Simulation summary

We ran r²SCAN+U on CsLiUCl5 (C2/c) and found that its saturation magnetic polarisation Js is 0.13 T.

We ran DFT-r2SCAN on SrAgSn2 (Cmcm) and found that its reflectance at a wavelength of 450 nm is 53 %, its reflectance at a wavelength of 550 nm is 52 %, its reflectance at a wavelength of 633 nm is 50 % and its reflectance at a wavelength of 650 nm is 50 %.

We ran DFT-r2SCAN on Zn2TaN3 (Cmc21) and found that its lattice contribution to the thermal conductivity along a at 300 K (Boltzmann transport, r2SCAN functional) is 21.52 W m⁻¹ K⁻¹, its κL along b at 300 K (r2SCAN, phonon BTE) is 22.04 W m⁻¹ K⁻¹, its lattice thermal conductivity along the c axis at 300 K (BTE, r2SCAN) is 25.10 W m⁻¹ K⁻¹, its thermal-conductivity-weighted median phonon mean free path at 300 K from r2SCAN BTE calculations is 123.1 nm, its directionally averaged lattice thermal conductivity κl at 300 K for a monoisotopic composition (Peierls–Boltzmann equation, r2SCAN) is 23.91 W m⁻¹ K⁻¹ and its τ_4ph⁻¹/τ_tot⁻¹ for heat-carrying modes (r2SCAN-BTE, T = 300 K) is 6.7 %.

We ran PET-OMat-S (machine-learned potential) on CsK2Au3Sb2 (R-3m) and found that its bulk modulus B is 15 GPa.

When KCaTbBr6 (P-31c) is calculated with r²SCAN+rVV10 shifted to the HSE06 gap, the long-wavelength limit of the optical refractive index n∞ is 1.74, the electronic dielectric constant is 3.04, the 589 nm refractive index is 1.78, the birefringence Δn at long wavelengths is 0.011, the optical birefringence at 589 nm is 0.012 and the Abbe's number is 32.

We ran r²SCAN + SOC on Ca6AlN5 (P63/mcm) (remark: The undoped crystal's own electrons and holes change the coefficient by 10 μV/K or more up to 10¹⁹ per cm³ at 900 K, and the second set's often at heavier doping and lower temperature too. Those values, of which some even have their sign reversed, hang on the gap, and on giving electrons and holes the same relaxation time. r2SCAN usually makes a gap too narrow) and found that its thermopower S (undoped, T = 600 K) is -651 μV/K and its thermopower S (undoped, T = 900 K) is -479 μV/K.

We ran DFT-r2SCAN on K3Hg2 (Immm) and found that its V/N is 41.9 Å3/atom.

When RbCa2Th2Ti4VO16 (P21/c) is calculated with DFT-r2SCAN, the density ρ is 5.64 g/cm3, the E_hull (compound itself excluded from the hull) is 45 meV per atom and the cohesive energy per atom is 6.70 eV/atom.

We ran r²SCAN shifted to the HSE06 gap on CsLa(SO4)2 (P21/c) and found that its refractive index at 589 nm normal to the bc plane is 1.60, its nc(589 nm) is 1.62 and its refractive index nb at 589 nm is 1.63.

We ran DFT-HSE06 on CsBaSb (P63/mmc) and found that its calculated band gap is 1.01 eV.

We ran DFT-r2SCAN on the (20-21) surface of Ti2Mn3Ge (P63/mmc) and found that its γ_surf is 1.87 J/m².

When K2VI3F (Immm) is calculated with DFT-r2SCAN, the lowest q = 0 optical phonon frequency ν_opt (minus sign if imaginary) is 35.49 cm⁻¹.

We ran HSE12s on HfPd2Cu (P4/mmm) and found that its calculated band gap is 0.00 eV.

When ZnIn2SnN4 (I-42m) is calculated with DFT-r2SCAN (remark: without LO-TO splitting), the top zone-centre optical mode is 628 cm⁻¹.

When AgAl2Te3I (Cm) is calculated with DFT-PBEsol, the harmonic mean of the directional hole effective masses is 0.580 mₑ.

We ran DFT-r2SCAN on NbWGe2Si2 (C2/m) (at a pressure of 2.5 GPa) and found that its unit-cell edge length a is 8.732 Å, its b lattice parameter is 3.282 Å, its c-axis length is 6.583 Å, its density ρ is 9.067 g/cm3 and its average nearest-neighbor distance is 2.658 Å.

When HfP2Se6 (R3) is calculated with DFT-HSE06, the calculated band gap is 2.41 eV.

We ran r²SCAN+rVV10 on cubic Mg2Ge (110) on a monoclinic SrBi2O4 (100) substrate, lattice match 2 and found that its work of separation W_sep is 0.695 J/m², its shortest nearest-neighbour distance across the interface is 1.91 Å and its interfacial dipole is 1.53 eV.

When C18H15ClN2O2 (P-1) is calculated with r²SCAN+rVV10, the ΔHf is -0.14 eV/atom.

We ran DFT-r2SCAN on Y2Ni3CuAl4 (P-4m2) and found that its Al 3p electron count per atom (filled states) is 2.4 and its aluminum 3p band centre (filled states only, Fermi level at zero) is -2.81 eV.

We ran DFT-r2SCAN on Pd2Se3 (Pbcn) and found that its maximum ρλ over the transport axes is 21.7 ×10⁻¹⁶ Ω m².

We ran DFT-PBEsol on LaYGeMoO8 (I-4) (remark: doubtful: the cell is unstable against strain in DFT) and found that its C11 is 219.2 GPa, its C12 is 136.7 GPa, its C13 is 89.89 GPa, its C33 is 196.7 GPa and its C44 is 26.04 GPa.

We ran r²SCAN+rVV10 on monoclinic SrSiO3 (11-1) on a palmierite-type Sr3V2O8 (01-12) substrate and found that its work of separation W_sep is 1.01 J/m², its shortest nearest-neighbour distance across the interface is 2.40 Å and its interfacial dipole is 0.982 eV.

We ran DFT-r2SCAN on Ta2HfVC3 (Cm) (remark: doubtful: two programs disagree under PBEsol) and found that its extinction coefficient k at 589 nm is 2.955 and its extinction coefficient k at 193 nm is 2.150.